First-principles data

crystal, space group, case, functional, remark, result
Sc2GeP, "Cmcm, #63", -, r²SCAN, -, nearest neighbours (Sc–P) 2.53 Å; nearest neighbours (Ge–Ge) 2.63 Å
ThNiSn, F-43m, -, r²SCAN, -, mean Bader basin volume (Th) 23.9 Å³; mean Bader basin volume (Ni) 18.1 Å³; mean Bader basin volume (Sn) 28.7 Å³
ScHf2Ir4Zn, "R-3m, #166", -, r²SCAN, -, absorption of a small sphere in water (400 to 700 nm) 15 μm²/μm³; absorption of a small sphere in water (700 to 1350 nm) 5.8 μm²/μm³
AuInTe2, "I-42m, #121", -, r²SCAN, -, volume 34.9 Å³ per atom
ruthenium tetroxide (RuO4), "C2/c, #15", at a pressure of 6 GPa, HSE06+D3, -, lowest optical phonon at the zone centre (negative if imaginary) 72.65 cm⁻¹
FeNb2S6, Cm, -0.8% uniaxial strain along [010], r²SCAN+rVV10, doubtful, hole mass (harmonic mean over directions) 3.433 m_e
Na3Sn2ClF6, "R-3c, #167", "substitutional O impurity at the F site (O_F), under the most favorable growth conditions for the defect", r²SCAN with HSE06 band edges, further charges may be stable, formation energy with Fermi level at valence band top (charge -1) 3.84 eV
C6H9N3O5, "P-1, #2", -, r²SCAN+rVV10 shifted to the HSE06 gap, -, onset of direct absorption at 1 per μm 4.10 eV; computed onset above band gap 0.13 eV; onset of direct absorption at 10 per μm 4.17 eV; direct absorption at 589 nm 0.00 per μm; efficiency of an ideal solar cell 0.5 μm thick by direct absorption 0.0 %